formula, space group, functional, result
sodium strontium fluoride (Na2SrF4), "I41/amd, #141", r2SCAN, formation energy relative to the convex hull 53 meV per atom; cohesive energy E_c 4.52 eV per atom; theoretical density 3.52 g/cm^3
barium indium aluminum telluride (Ba2InAlTe5), "Cmc21, #36", r²SCAN+rVV10, formation energy relative to the convex hull 40 meV per atom; cohesive energy E_c 3.81 eV per atom; theoretical density 5.53 g/cm^3; formation energy per atom including spin-orbit coupling -1.209 eV per atom
rubidium gold hydride (Rb2AuH3), "C2/c, #15", r2SCAN, formation energy relative to the convex hull 42 meV per atom; cohesive energy E_c 2.24 eV per atom; theoretical density 4.48 g/cm^3; formation energy per atom including spin-orbit coupling -0.254 eV per atom
BaAl(BO3)F2, "P63/m, #176", r2SCAN, formation energy relative to the convex hull 0.0 meV per atom; cohesive energy E_c 6.21 eV per atom; theoretical density 4.47 g/cm^3
calcium copper chloride (CaCuCl4), "P21/c, #14", r²SCAN+U+rVV10, formation energy relative to the convex hull 56 meV per atom; theoretical density 2.83 g/cm^3
Fe3O4F2, "C2/m, #12", r²SCAN+U, formation energy relative to the convex hull 97 meV per atom; theoretical density 4.68 g/cm^3
EuIBr, Pnma, r²SCAN+rVV10, formation energy relative to the convex hull 0.0 meV per atom; cohesive energy E_c 3.90 eV per atom; theoretical density 6.22 g/cm^3; formation energy per atom including spin-orbit coupling -2.106 eV per atom
francium vanadium sulfide (FrV2S4), "Pnnm, #58", r2SCAN, formation energy relative to the convex hull 94 meV per atom; theoretical density 4.53 g/cm^3; formation energy per atom including spin-orbit coupling -1.176 eV per atom